tetragonal AlInP₂ (P4̄m2, No. 115); DFT-r2SCAN; phonon frequency ω of the mode with the highest Raman intensity 340 cm⁻¹; percent of the area under the Raman spectrum due to the strongest band 43; absolute Raman scattering efficiency of the strongest line 920 ×10⁻⁹ per cm per sr; combined scattering efficiency of all Raman-active modes 2100 ×10⁻⁹ per cm per sr; mean ε∞ 8.34
RbCO2N4 (C2/c); DFT-r2SCAN; dimensionless Fröhlich coupling strength for electrons 15.3; average ħω_LO 23 meV
monoclinic Pd₈FeCr₂ (C2/m, No. 12); DFT-r2SCAN; plasma frequency 2.40 eV; rms band velocity at the Fermi level 2.05 ×10⁵ m/s; bulk resistivity × electron mean free path 20.1 ×10⁻¹⁶ Ω m²; ωp,min 2.24 eV; maximum plasma frequency 2.65 eV; ρ0λ along the best axis 18.2 ×10⁻¹⁶ Ω m²
orthorhombic Pd₂Nb (Immm, No. 71); DFT-r2SCAN; average energy of a set of vacancies 2.02 eV
tetragonal GaPt₅Sc (P4/mmm, No. 123); DFT-r2SCAN; absolute value of eQV_zz/h at the gallium nucleus 1.38 MHz; highest pure quadrupole resonance frequency of gallium 0.692 MHz
triclinic Al₁₁O₁₅N (P1, No. 1), Al-on-N antisite, in the growth that favours it most; r2SCAN with HSE06 band edges; defect formation energy at the valence band maximum (q = -2) 19.07 eV
monoclinic Mg₃As₂O₈ (P2₁/c, No. 14); DFT-r2SCAN; electronic contribution to the dielectric constant 2.62; ε0 − ε∞ 2.98; index of refraction 1.62; refractive index anisotropy (Δn) 0.040; reflectivity below the band gap 0.056; electronic polarizability volume 14.4 Å³ per formula unit
BAl6P2As5 (Imm2), -0.5% biaxial strain in the (001) plane; GFN1-xTB (tight binding); cell volume per atom 20 Å³ per atom
amorphous Nb₀.₈Hf₀.₂O₂.₄ on a 4H-SiC substrate; r2SCAN with hybrid band edges (remark: a learned potential made the glass; this method failed a lab check: barrier for electrons); electron barrier height -0.248 eV
tetragonal SmCsSe₄ (P4/nbm, No. 125); DFT-HSE06 (remark: 4f levels left out); calculated smallest direct gap 1.98 eV
amorphous La₂₂.₃Hf₁₁Al₄.₅O₆₂.₂; r2SCAN+rVV10 (remark: a learned potential made the glass); high-frequency dielectric constant ε∞ 4.14; static permittivity εs 21.8
DyNi(SO4)(OH)3 (Pnma); r2SCAN+U; electron effective mass along a 44 mₑ
Rh4CuAl5 (P-6m2); DFT-r2SCAN; E_f -0.7 eV per atom
amorphous HZO (Zr:Hf = 81:19); r2SCAN with HSE06's shift (remark: a learned potential made the glass); calculated Tauc gap energy ET 5.178 eV; index of refraction at 633 nm 2.178
tetragonal Mn₅NbTi₄ (P4/mmm, No. 123); DFT-r2SCAN; zz component of the Nb electric-field-gradient tensor in its principal axis system -0.87 ×10²¹ V/m²; η of the EFG at Nb 0.00; absolute value of eQV_zz/h at the niobium nucleus 6.75 MHz; highest pure quadrupole resonance frequency of niobium 1.12 MHz
alpha-W₂La₂O₉; DFT-r2SCAN; mass-specific isochoric heat capacity at 298 K 0.313 J g⁻¹ K⁻¹
Cu2TiO4 (P-1); DFT-r2SCAN; calculated electronic band gap 0.6 eV
monoclinic La₂CaTe₄ (P2/m, No. 10); DFT-HSE06; calculated smallest direct gap 1.34 eV; calculated SOC-corrected band gap 1.09 eV; calculated minimum direct band gap with spin-orbit coupling 1.09 eV
trigonal RuSrTeO₆ (P312, No. 149), -2.4% uniaxial strain along [0001], other dimensions held; DFT-r2SCAN; lowest Γ-point phonon frequency excluding acoustic modes (imaginary reported as negative) 134.9 cm⁻¹
Im3̄m V(110)/Ibam SiS₂(010) interface, fit 3; r2SCAN+rVV10 (remark: this method failed a lab check: work of separation); work per unit area to separate the interface into two free surfaces 2.71 J m-2
tetragonal V₂YLaO₈ (I4̄m2, No. 119); DFT-r2SCAN; conduction-band density-of-states effective mass 1.3 mₑ; effective density of states in the conduction band at 300 K 3.5e+19 cm^-3; CB1–CB2 separation 0.64 eV; hole effective mass 2.8 mₑ; density of states effective mass of holes 11 mₑ; valence band effective density of states Nv at 300 K 9.6e+20 cm^-3
Ba7SrTi8O24 (I4mm); r2SCAN + SOC; SOC-induced valence-band spin splitting 0.00 meV; spin splitting of the conduction band 0.00 meV
Fm3̄m Al(111)/P3̄m1 ZrS₂(0001); r2SCAN+rVV10 with HSE06 band edges (remark: this method failed a lab check: a barrier's change between two metals on one substrate); barrier height ΦBn 0.232 eV; barrier height ΦBp 1.44 eV
AlN(0001) with a TiPdGe overlayer; DFT-r2SCAN; interfacial energy γ 1.91 J m-2
Pm3̄m PrCd(111)/P6₃/mmc Ti₂AlN(0001) interface; r2SCAN+rVV10; work per unit area to separate the interface into two free surfaces 2.78 J m-2; minimum distance across the interface d_min 2.76 Å; CPD -1.08 eV
orthorhombic BiLa₃Se₆ (Cmc2₁, No. 36); r2SCAN+rVV10; a-axis hole effective mass 0.93 mₑ; hole effective mass along [001] 2.5 mₑ; effective mass of holes in the b direction 9.9 mₑ
Rb2Mg7Mo12O32 (R-3m); DFT-r2SCAN; modulus of rigidity 65 GPa; modulus of elasticity in tension 168 GPa
Be4FeSn (F-43m); AM05; conduction-band effective mass 0.18 mₑ
tetragonal Cu₂Ni₉Mn (P4/mmm, No. 123); DFT-r2SCAN; plasma frequency 5.25 eV; rms band velocity at the Fermi level 4.08 ×10⁵ m/s; bulk resistivity × electron mean free path 9.10 ×10⁻¹⁶ Ω m²; ωp,min 5.19 eV; maximum plasma frequency 5.27 eV; ρ0λ along the best axis 8.92 ×10⁻¹⁶ Ω m²
rhombohedral HfPu₃Tl₃Te₈ (R3̄m, No. 166); r2SCAN+rVV10; E_above_hull 22 meV/atom; cohesive energy per atom 4.00 eV per atom; volumetric mass density 7.71 g/cm3; DFT+SOC formation energy -0.960 eV per atom
C3HI2NS (P21/c); r2SCAN+rVV10 shifted to the HSE06 gap; n(589 nm) nearly ⊥ ab 1.73; principal refractive index at 589 nm (3° from a) 2.15; refractive index nb at 589 nm 2.27
tetragonal TaLiF₆ (P4₂/mcm, No. 132); SG4; cell volume per atom 12 Å³ per atom